Simulation summary

r2SCAN predicts that Zr4AsP2 (Cmcm) has a n(Zr 4d) per atom summed over filled states of 3.2, a centre of gravity of the occupied Zr 4d states with respect to the Fermi energy of -2.72 eV, a n(As 4s) per atom summed over filled states of 1.5, a centre of gravity of the occupied As 4s states with respect to the Fermi energy of -11.83 eV, a n(As 4p) per atom summed over filled states of 3.8 and a centre of gravity of the occupied As 4p states with respect to the Fermi energy of -3.92 eV.
r2SCAN predicts that intermetallic TiW (P2_1/m) has an interband part of Im ε(ω) at a photon energy of 0.5 eV of 148, an interband part of Im ε(ω) at a photon energy of 0.75 eV of 68, an interband part of Im ε(ω) at a photon energy of 1 eV of 37, an interband part of Im ε(ω) at a photon energy of 1.25 eV of 23, an interband part of Im ε(ω) at a photon energy of 1.5 eV of 18 and an interband part of Im ε(ω) at a photon energy of 2 eV of 18.
HSE06 predicts that La2CrO5 (Pnma) has a largest unsigned sphere-projected magnetic moment among chromium sites of 1.59 μB.
r2SCAN gives intermetallic ScMgZn4 (P6/mmm) a spectral width of the indefinite-permittivity range of 0.00 eV and an average interband contribution to Im(ε) in the 800–2500 nm range of 21.
r2SCAN gives titanium vanadium nitride (Ti4VN4) (I4/m) an elastic constant C16 of 8.9 GPa.
r2SCAN+rVV10 gives a-Al2O3-Y2O3-HfO2 (molar ratio 36.1:31.9:31.9) (remark: a learned potential made the glass) a glass-limit thermal conductivity at 300 K from Cahill's formula of 1.0 W/m·K, a high-temperature amorphous limit of thermal conductivity (Cahill–Pohl) of 1.2 W/m·K, a longitudinal sound speed cL of 5.75 km/s and a shear-wave velocity VS of 3.00 km/s.
r2SCAN predicts that a (001) slab of scandium molybdenum germanide (Sc2Mo3Ge4) (Pnma) (terminated by 2 Sc, with Mo2Ge beneath) has a surface energy of 1.93 J m-2.
PBEsol predicts that Ba4As5P7 (P1) (remark: doubtful) has a total (electronic + ionic) dielectric constant of 19.4.